r²SCAN, harmonic, at constant volume gives Ni$_2$PrSi$_2$ (#139) (element: Ni) a lattice specific heat at 298 K in the harmonic approximation (r2SCAN) of 113.0 J/(mol K). r²SCAN, harmonic, at constant volume predicts that Cu$_3$Ti$_3$O (#227) has a lattice specific heat at 298 K in the harmonic approximation (r2SCAN) of 154.7 J/(mol K). r²SCAN, harmonic, at constant volume predicts that Sc2CoCuSn2 (P3m1) has a lattice specific heat at 298 K in the harmonic approximation (r2SCAN) of 141.6 J/(mol K). r²SCAN, harmonic, at constant volume predicts that Ga$_{16}$InZr$_{31}$ (#42) has a lattice specific heat at 298 K in the harmonic approximation (r2SCAN) of 1142 J/(mol K). r²SCAN, harmonic, at constant volume gives PdSc$_2$Si$_3$ (#194) a lattice specific heat at 298 K in the harmonic approximation (r2SCAN) of 132.0 J/(mol K). r²SCAN+D4, harmonic, at constant volume gives GeTeS (#14) a lattice specific heat at 298 K in the harmonic approximation (r2SCAN) of 69.0 J/(mol K). r²SCAN, harmonic, at constant volume predicts that Be$_2$Co$_3$B (#65) has a lattice specific heat at 298 K in the harmonic approximation (r2SCAN) of 114.0 J/(mol K). r²SCAN+rVV10, harmonic, at constant volume predicts that HfTe (#129) has a lattice specific heat at 298 K in the harmonic approximation (r2SCAN) of 48.4 J/(mol K). r²SCAN, harmonic, at constant volume predicts that Al$_4$RhNi$_3$ (#123) has a lattice specific heat at 298 K in the harmonic approximation (r2SCAN) of 176.8 J/(mol K). r²SCAN, harmonic, at constant volume gives Mg$_{16}$Ge$_7$Si$_8$CN$_{32}$ (#8) a lattice specific heat at 298 K in the harmonic approximation (r2SCAN) of 1011 J/(mol K). r²SCAN, harmonic, at constant volume gives LuCuO2 (R-3m) a lattice specific heat at 298 K in the harmonic approximation (r2SCAN) of 81.2 J/(mol K). r²SCAN, harmonic, at constant volume gives AlZnON (#26) a lattice specific heat at 298 K in the harmonic approximation (r2SCAN) of 69.6 J/(mol K).